Calculated properties

Calculations on CrCoAl (I4mm, No. 107) with PBEsol yield a unit cell volume (6 atoms) of 68.90 Å³ and a volume per atom of 11.48 Å³.